Calculated properties

Task: estimate the DFT-HSE06 result for Cs4CoO4 (space group I-42m, no. 121).
Answer: calculated Eg 3.29 eV

Task: estimate the r²SCAN+rVV10 result for the cubic Co2MnSi(110)/cubic KH(110) interface.
Answer: shortest interfacial contact distance 1.74 angstrom and interfacial dipole energy 4.47 eV

Q: What does r²SCAN+rVV10 give for the tetragonal SrWO4(101)/orthorhombic SrCaSn(101) interface?
A: The work per unit area to separate the interface into two free surfaces is 1.19 J/m^2, the shortest interfacial contact distance is 2.48 angstrom and the interfacial dipole energy is -1.74 eV.

Q: What does DFT-r2SCAN give for half-Heusler TiRhSb?
A: The single-axis rms displacement u_rms (Ti, 0 K) is 0.041 angstrom, the single-axis rms displacement u_rms (Rh, 0 K) is 0.034 angstrom and the single-axis rms displacement u_rms (Sb, 0 K) is 0.032 angstrom.

Task: estimate the DFT (LDA) result for ScAl4P5 (space group I-4, no. 82).
Answer: formation enthalpy -0.63 eV/atom

Q: What does DFT-r2SCAN give for LaAg2Zn9 (space group R-3m, no. 166)?
A: The bulk resistivity times mean free path along the axis where the product is largest is 25.1 ×10⁻¹⁶ Ω m².

Task: estimate the DFT-r2SCAN result for Rb2NaAl6F21 (space group C2, no. 5).
Answer: electron effective mass 0.56 m_0

Task: estimate the DFT-HSE06 result for a MgB4(0 0 1) slab (space group Pnma, no. 62) (outermost layer 2 B, subsurface MgB2, from the bulk band edges).
Answer: valence band maximum below the vacuum level 4.29 eV

Task: estimate the DFT-r2SCAN result for B2AsP (space group I-42d).
Answer: G 155 GPa, modulus of elasticity 349 GPa, Poisson coefficient 0.13, mass per unit volume 4.19 g/cm^3, bulk modulus (K) 155 GPa and elastic anisotropy index Aᵁ 0.13

Task: estimate the r²SCAN+rVV10 result for the (0001) surface of TlPrTe2 (space group R-3m) (ending in half a plane of Tl over Te, from the bulk band edges) (remark: 4f levels left out).
Answer: surface electron affinity χ 2.93 eV

Q: What does r²SCAN+rVV10 shifted to the HSE06 gap give for Cs3YSc2Te6 (space group C2/m, no. 12)?
A: The calculated energy difference ΔE (absorption onset minus band gap) is 0.71 eV, the threshold energy for direct absorption of 10 per micrometer is 2.50 eV, the direct-transition absorption coefficient α(589 nm) is 0.00 per μm and the η_max of an ideal 0.5 μm thick solar cell (direct transitions only) is 9.8 %.

Task: estimate the r²SCAN+rVV10 with HSE06 band edges result for orthorhombic BaMgF4(010) on a cubic Cu2O(110) substrate, lattice match 2.
Answer: band offset VBM(BaMgF4) − VBM(Cu2O) -5.03 eV and band offset CBM(BaMgF4) − CBM(Cu2O) 2.48 eV